Calculated properties

Ga₃V₁₀Ti₂Sb (Pmmm) | r2SCAN | shear modulus: 71 GPa | Young's modulus: 180 GPa
NbHfInO₆ (P-31c) | r2SCAN | shear modulus: 81.5 GPa | Young's modulus: 212 GPa | Poisson ratio: 0.30 | density: 7.22 g/cm³ | hydrostatic bulk modulus: 167 GPa | universal anisotropy index: 0.29
ZrTeS₄ (P2/m) | r2SCAN+rVV10 | shear modulus: 22.9 GPa | Young's modulus: 56.3 GPa | Poisson ratio: 0.23 | density: 4.02 g/cm³ | hydrostatic bulk modulus: 26.1 GPa | universal anisotropy index: 5.0
Al₂Sr₁₀ClF₂₅ (Fd-3m) | r2SCAN | shear modulus: 37.1 GPa | Young's modulus: 95.7 GPa | Poisson ratio: 0.29 | density: 4.35 g/cm³ | hydrostatic bulk modulus: 75.1 GPa | universal anisotropy index: 0.00
CoSbSe3 (Pnma) | r2SCAN+rVV10 | shear modulus: 31.3 GPa | Young's modulus: 77.8 GPa | Poisson ratio: 0.24 | density: 6.51 g/cm³ | hydrostatic bulk modulus: 47.8 GPa | universal anisotropy index: 0.98
olivine-type ZnEr₂S₄ | r2SCAN | shear modulus: 32.2 GPa | Young's modulus: 84.2 GPa | Poisson ratio: 0.31 | density: 5.37 g/cm³ | hydrostatic bulk modulus: 73.7 GPa | universal anisotropy index: 0.03
YMg5Ni2 (Immm) | r2SCAN | shear modulus: 26.0 GPa | Young's modulus: 68.1 GPa | Poisson ratio: 0.31 | density: 3.45 g/cm³ | hydrostatic bulk modulus: 59.6 GPa | universal anisotropy index: 1.7
NiMnLaSi₂ (I-4m2) | r2SCAN | shear modulus: 67.6 GPa | Young's modulus: 168 GPa | Poisson ratio: 0.25 | density: 5.92 g/cm³ | hydrostatic bulk modulus: 110 GPa | universal anisotropy index: 0.18
Pd₂CaSi₂ (P4/nmm) | r2SCAN | shear modulus: 38.6 GPa | Young's modulus: 104 GPa | Poisson ratio: 0.35 | density: 5.88 g/cm³ | hydrostatic bulk modulus: 113 GPa | universal anisotropy index: 0.51
Mg4TaRh5 (P4/mmm) | r2SCAN | shear modulus: 69.2 GPa | Young's modulus: 178 GPa | Poisson ratio: 0.29 | density: 8.70 g/cm³ | hydrostatic bulk modulus: 139 GPa | universal anisotropy index: 0.16
Ba3Mg2In4 (C2/m) | r2SCAN | shear modulus: 16.0 GPa | Young's modulus: 40.7 GPa | Poisson ratio: 0.27 | density: 4.88 g/cm³ | hydrostatic bulk modulus: 28.8 GPa | universal anisotropy index: 0.74
Ni₇Ca₂ (R-3m) | r2SCAN | shear modulus: 58.9 GPa | Young's modulus: 152 GPa | Poisson ratio: 0.29 | density: 6.51 g/cm³ | hydrostatic bulk modulus: 122 GPa | universal anisotropy index: 0.13
PtNi (Pmma) | r2SCAN | shear modulus: 55.9 GPa | Young's modulus: 155 GPa | Poisson ratio: 0.38 | density: 16 g/cm³ | hydrostatic bulk modulus: 219 GPa | universal anisotropy index: 8.2
BiCu₅Y₁₂ (Immm) | r2SCAN | shear modulus: 23 GPa | Young's modulus: 60 GPa
IrV2S6 (P-1) | r2SCAN+rVV10 | shear modulus: 25.7 GPa | Young's modulus: 64.6 GPa | Poisson ratio: 0.26 | density: 4.89 g/cm³ | hydrostatic bulk modulus: 34.8 GPa | universal anisotropy index: 5.9
SnTl₂S₃ (Pnma) | r2SCAN+rVV10 | shear modulus: 15 GPa | Young's modulus: 39 GPa